First-principles data

According to r2SCAN with spin–orbit coupling, negative charge carriers (e⁻) in Ba$_2$MoO$_6$Sr (I4/m) has a maximum S²σ/τ at room temperature of 11 ×10¹⁰ W/(m K² s), a maximum S²σ/τ at 600 K of 31 ×10¹⁰ W/(m K² s) and a maximum S²σ/τ at 900 K of 44 ×10¹⁰ W/(m K² s).

At the r2SCAN+U level, Co15Cr(TeO3)8F16 (P1) shows an E$_f$ of -1.70 eV atom⁻¹.

According to DFT-r2SCAN, GaGdSn$_2$ (Cmcm) has an incompressibility of 60 GPa.

According to r2SCAN+U, Rb2KNpF6 (P21/c) has a magnitude of the Np spin magnetic moment with spin-orbit coupling of 3.32 μ_B and a total spin magnetization with SOC of 3.88 μB per formula unit.